Computed values

At the r²SCAN level, tetragonal Zr2PdZn (P4/mmm, no. 123) shows an unscreened intraband plasma energy of 4.20 eV, an unscreened plasma energy (minimum over polarisation directions) of 4.14 eV, a lowest plasmon energy of 13.50 eV, a −Re(ε)/Im(ε) at a wavelength of 633 nm of 0.32, an opaque-surface solar absorptance α_sol of 38 % and a daylight transmittance of a 10 nm film of 34 %.